Computed values

formula & space group & functional & remark & result \\
\hline
GaSc$_2$N$_3$ & Imm2, no. 44 & PBEsol & - & conventional cell volume (12 atoms) 159.2 Å³ \\
Zr$_7$TiNi$_8$BAs$_7$ & Pm, no. 6 & PBEsol & - & conventional cell volume 346.6 Å³; number of formula units Z 1 \\
RbIn$_2$CoF$_{10}$ & Pmma, no. 51 & PBE+U & - & conventional cell volume (28 atoms) 417.8 Å³ \\
Cs$_2$ZrI$_4$Br$_2$ & C2/m, no. 12 & r2SCAN+rVV10 & - & conventional cell volume (18 atoms) 727.6 Å³ \\
cubic AlP & - & PBE & - & conventional cell volume 167.4 Å³; number of atoms in the cell 8; volume per atom 20.93 Å³ \\
Cs$_2$Li$_2$ZrS$_4$ & C222, no. 21 & r2SCAN+rVV10 & - & conventional cell volume 508.7 Å³; number of formula units Z 2 \\
CaCu3Mn3RuO12 & R-3 & r²SCAN & - & conventional cell volume (hexagonal axes) 571.2 Å³; number of atoms in the cell 60; volume per atom 9.520 Å³ \\
VF$_2$ & I4$_1$/amd, no. 141 & r2SCAN+U & - & conventional cell volume 369.4 Å³; number of atoms in the cell 24; volume per atom 15.39 Å³ \\
tetragonal perovskite KBiTi$_2$O$_6$ & - & r²SCAN & - & conventional cell volume 118.7 Å³; number of formula units Z 1 \\
SnHfBr$_6$ & C2/m, no. 12 & rev-vdW-DF2 & doubtful: two programs disagree under rev-vdW-DF2 & conventional cell volume (16 atoms) 523.1 Å³ \\
Pt$_6$CuSb & Fm-3m, no. 225 & r2SCAN+D3(BJ) & - & conventional cell volume (Z = 4) 488.0 Å³ \\
HfZn & Pm-3m & PET-OMat-S (machine-learned potential) & - & conventional cell volume 35.97 Å³; number of atoms in the cell 2 \\
CdSnS$_2$ & P4/mmm, no. 123 & optB88-vdW & - & conventional cell volume (4 atoms) 93.85 Å³ \\
MgAs$_2$O$_6$ & P-31m, no. 162 & HSE06 & - & conventional cell volume 89.37 Å³; number of formula units Z 1; volume per atom 9.930 Å³ \\
In$_3$GaAs$_2$Sb$_2$ & Cm, no. 8 & r²SCAN & - & conventional cell volume 483.5 Å³; number of formula units Z 2 \\
ordered ZnSn$_{0.5}$Si$_{0.5}$O$_3$ & R3, no. 146 & r²SCAN & - & conventional cell volume (hexagonal axes, 30 atoms) 304.0 Å³; volume per atom 10.13 Å³ \\